Computed values

## SnPbS2 (space group Amm2, no. 38)
r2SCAN+rVV10 results
first-shell Sn bond distance (max.): 2.523 Å

## Pb2Cd2SnSe5 (space group P-1), at 3 GPa
r2SCAN results
first-shell Sn bond distance (max.): 3.029 Å
dilatation ΔV/V: -4.644 %